DFT results

At the DFT (r2SCAN) level, TaMn4Ir (F-43m, cubic) shows an ε″ (interband, 0.5 eV) of 61, an ε″ (interband, 0.75 eV) of 35, an ε″ (interband, 1 eV) of 39, an ε″ (interband, 1.25 eV) of 44, an ε″ (interband, 1.5 eV) of 41 and an ε″ (interband, 2 eV) of 36.
At the DFT (r2SCAN) level, LaBN2 (P-1) shows a self-trapped hole level depth of 0.61 eV and a self-trapping energy E_ST of a hole of 0.13 eV.